DFT results

* monoclinic NiHf3Ge3 [C2/m, #12], (1 0 -1) surface, NM calculation: DFT-PBEsol E_vac − EF 3.89 eV